First-principles data

copper nickel oxide (CuNi2O4) [Fd-3m] / r²SCAN+U / magnetisation μ0M: 0.17 T / spin polarisation P(EF): 100 %
Ti4O3F9 [C2] / r²SCAN+U / magnetisation μ0M: 0.054 T
Pd-Pt-Cu compound Pd4Pt3Cu [C2/m] / DFT (r2SCAN) / magnetisation μ0M: 0.21 T / spin polarisation P(EF): -33 %
Ti-Ta-Fe compound TiTaFe4 [F-43m] / DFT (r2SCAN) / magnetisation μ0M: 1.06 T / spin polarisation P(EF): -11 %
thallium copper zirconium fluoride (TlCu2ZrF8) [C2/m] / DFT (r2SCAN) / magnetisation μ0M: 0.060 T / spin polarisation P(EF): -100 %
K2AgMnCl6 [C2/m] / r²SCAN+U+rVV10 / magnetisation μ0M: 0.19 T / spin polarisation P(EF): 100 %
Sc-Hf-Zn compound Sc2HfZn6 [P6/mmm] / DFT (r2SCAN) / magnetisation μ0M: 0.060 T / spin polarisation P(EF): -2 %
Ni-Pt-Cu compound Ni8Pt2Cu [C2/m] / DFT (r2SCAN) / magnetisation μ0M: 0.60 T / spin polarisation P(EF): -70 %
cobalt iridium oxide (Co2IrO4) [Pnnm] / r²SCAN+U / magnetisation μ0M: 0.00 T / lowest energy among non-FM spin configurations, referenced to FM: -26 meV per magnetic atom
MFM-300(V(IV)) (C16H6O10V2) / r²SCAN+rVV10 / magnetisation μ0M: 0.035 T
Tl2Co(SO4)2·6H2O [P21/c] / r²SCAN+U / magnetisation μ0M: 0.10 T
lithium barium molybdenum oxide (LiBa3Mo2O9) [P-3m1] / r²SCAN+U / magnetisation μ0M: 0.058 T / spin polarisation P(EF): 100 %
Pb2Cu3O2(NO3)2(SeO3)2 [Cmc21] / r²SCAN+rVV10 / magnetisation μ0M: 0.10 T